Q: What does SevenNet-0+D3(BJ) (machine-learned potential) give for Nb1 O8 Sc1 Zr2 (space group I-4)?
A: The lowest q = 0 optical phonon frequency ν<sub>opt</sub> (minus sign if imaginary) is 91.91 cm^-1.

Q: What does r2SCAN+rVV10 give for Bi1 Sc1 Te3 (space group R3m)?
A: The E<sub>form</sub> is -0.83 eV per atom.

Task: estimate the r2SCAN+rVV10 shifted to the HSE06 gap result for triclinic C11H8AgN3O3S (space group #2).
Answer: refractive index for 589 nm light polarised at an angle of 20° to the a-axis 1.60, 589 nm refractive index for polarization 27° off the c-axis 1.95 and refractive index at 589 nm in a direction 54° from the b axis 1.99

Task: estimate the r²SCAN result for LiAgGeF6 (space group P-31c).
Answer: E<sub>form</sub> -2.50 eV per atom

Q: What does HSE give for a silicon–copper defect pair (Si<sub>Ga</sub>–Cu<sub>Ga</sub>) in As1 Ga1?
A: The (0/−) CTL above the VBM is 0.27 eV and the (0/−) CTL below the CBM is 1.08 eV.

Q: What does r²SCAN give for Fe3 Ir1 Sc2 (space group R-3m) (remark: metallic, and in good metals electrons carry most of the heat)?
A: The ratio of bulk to shear moduli (K/G) is 1.83, the speed of sound (longitudinal) is 5.54 km/s, the transverse acoustic velocity is 3.11 km/s, the average acoustic velocity is 3.46 km/s, the Debye temperature T<sub>D</sub> is 416 K and the κ<sub>L</sub>,min is 1.1 W/mK.

Q: What does r²SCAN give for MnNi6Sb (space group P-6m2)?
A: The DOS at E<sub>F</sub> with SOC is 0.85 per eV per atom.

Task: estimate the r2SCAN+U result for La2MnTiO6 (space group P21/c) (at 600 K).
Answer: 50% thermal conductivity accumulation frequency 52 cm^-1 and 90% thermal conductivity accumulation frequency 192 cm^-1

Q: What does HSE give for C<sub>7</sub>H<sub>3</sub>Br<sub>2</sub>NO (space group P-1)?
A: The calculated electronic band gap is 4.28 eV.

Task: estimate the r2SCAN + SOC result for electrons in BeCdGe2As4 (space group I-4) (remark: The undoped crystal's own electrons and holes change the coefficient by 10 μV/K or more up to 10¹⁹ per cm³ at 900 K, and the second set's often at heavier doping and lower temperature too. Those values hang on the gap, and on giving electrons and holes the same relaxation time. r2SCAN usually makes a gap too narrow. HSE06 gives these bands a gap of 0.91 eV).
Answer: peak thermoelectric power factor per relaxation time at 300 K 8.4 ×10¹⁰ W/(m K² s), peak thermoelectric power factor per relaxation time at 600 K 29 ×10¹⁰ W/(m K² s) and peak thermoelectric power factor per relaxation time at 900 K 52 ×10¹⁰ W/(m K² s)

Task: estimate the r2SCAN with hybrid band edges result for the InGaAs<sub>2</sub>/amorphous Hf<sub>0.5</sub>Mg<sub>0.5</sub>O<sub>0.91</sub>N<sub>0.39</sub> interface (remark: a learned potential made the glass; this method failed its lab check).
Answer: CBO (Hf<sub>0.5</sub>Mg<sub>0.5</sub>O<sub>0.91</sub>N<sub>0.39</sub> minus InGaAs<sub>2</sub>) 2.397 eV and VBO (barrier for holes from InGaAs<sub>2</sub> into Hf<sub>0.5</sub>Mg<sub>0.5</sub>O<sub>0.91</sub>N<sub>0.39</sub>) 1.441 eV

Q: What does GGA-PBEsol give for As2 Ca1 Cr2 (space group P-3m1) (remark: not the ground state)?
A: The E<sub>form</sub> is -0.27 eV per atom.